Simulation summary

DFT-r2SCAN run on CaCo2Si2 (No. 139) finished: unit cell volume = 147.7 Å³, number of atoms in the cell = 10
r²SCAN+rVV10 run on uranyl selenite (UO2(SeO3)) (No. 11) finished: unit cell volume (Z = 2) = 207.2 Å³
DFT-PBEsol run on Sc6SnSiO2 (No. 225) finished: unit cell volume = 650.6 Å³, number of formula units Z = 4
MACE-MPA-0 (machine-learned potential) run on HfMnAu4 (P4/mmm) finished: unit cell volume (Z = 1) = 107.6 Å³
DFT-r2SCAN run on magnesium orthotitanate (Mg2TiO4) (No. 12) finished: unit cell volume = 162.2 Å³, number of formula units Z = 2
r²SCAN+rVV10 run on CuSnP (Cmcm) finished: unit cell volume = 252.6 Å³, number of atoms in the cell = 12
PET-OMAD-S (machine-learned potential) run on MgBe2Se3 (No. 9) finished: unit cell volume = 470.1 Å³, number of formula units Z = 4
DFT-r2SCAN run on CsKCuP (No. 40) finished: unit cell volume = 480.8 Å³, number of formula units Z = 4, volume per atom = 30.05 Å³
DFT-PBEsol run on Ti8AgPdZn2 (No. 139) finished: unit cell volume = 381.2 Å³, number of atoms in the cell = 24, volume per atom = 15.88 Å³
DFT-PBEsol run on GePbC2 (No. 160) finished: unit cell volume (hexagonal axes, Z = 3) = 207.6 Å³, volume per atom = 17.30 Å³
vdW-DF3-opt2 run on cubic zirconium dioxide (No. 225) finished: unit cell volume = 132.4 Å³, number of atoms in the cell = 12, volume per atom = 11.03 Å³
DFT-HSE06 run on Y6WO12 (No. 148) finished: unit cell volume (hexagonal axes) = 765.5 Å³, number of formula units Z = 3
DFT (LDA) run on Cs2NaFeF6 (No. 225) finished: unit cell volume = 609.9 Å³, number of atoms in the cell = 40
DFT-r2SCAN run on TaNi2Pd (No. 11) finished: unit cell volume = 316.3 Å³, number of atoms in the cell = 24, volume per atom = 13.18 Å³
DFT-HSE06 run on BeGeN2 (Pm) finished: unit cell volume = 109.4 Å³, number of atoms in the cell = 12
r²SCAN+rVV10 run on PdTeBr (No. 12) finished: unit cell volume = 315.9 Å³, number of formula units Z = 4, volume per atom = 26.33 Å³
DFT-PBEsol run on Mg3SSeTe (No. 8) finished: unit cell volume (12 atoms) = 323.8 Å³, volume per atom = 26.98 Å³
DFT-HSE06 run on Sr2CaMgCl8 (No. 47) finished: unit cell volume = 353.9 Å³, number of atoms in the cell = 12
MACE-MPA-0 (machine-learned potential) run on MgCu3O4 (No. 215) finished: unit cell volume = 95.13 Å³, number of atoms in the cell = 8
DFT-PBEsol run on CsAu (Cmcm) finished: unit cell volume = 301.0 Å³, number of formula units Z = 4, volume per atom = 37.63 Å³
DFT-HSE06 run on Al3AsSb2 (No. 186) finished: unit cell volume = 325.6 Å³, number of formula units Z = 2
DFT-r2SCAN run on Ca3SbBO3 (No. 194) finished: unit cell volume (Z = 2) = 291.5 Å³, volume per atom = 18.22 Å³
DFT-r2SCAN run on KBaBi2MnFe3O10 (Imm2) finished: unit cell volume (36 atoms) = 475.6 Å³
r²SCAN+rVV10 run on Ni3In2Se2 shandite finished: unit cell volume (hexagonal axes) = 353.4 Å³, number of formula units Z = 3
r²SCAN+rVV10 run on barium selenide (BaSe) (No. 63) finished: unit cell volume (8 atoms) = 267.2 Å³, volume per atom = 33.40 Å³
DFT-PBEsol run on MgBe2S3 (No. 9) finished: unit cell volume (24 atoms) = 398.9 Å³
r²SCAN-L run on ZrAgGa (No. 187) finished: unit cell volume (Z = 1) = 55.19 Å³
DFT-HSE06 run on beta-Ge3N4 (P63/m) finished: unit cell volume = 172.1 Å³, number of atoms in the cell = 14
DFT-r2SCAN run on NaLiWO4 (Pnma) finished: unit cell volume (Z = 4) = 315.8 Å³
r²SCAN+rVV10 run on BaCdSiTe4 (No. 40) finished: unit cell volume (28 atoms) = 1006 Å³, volume per atom = 35.92 Å³
DFT-r2SCAN run on ZrTiMoPd (No. 216) finished: unit cell volume (16 atoms) = 270.0 Å³
DFT-r2SCAN run on Li2Ba2PAs (No. 187) finished: unit cell volume = 158.7 Å³, number of atoms in the cell = 6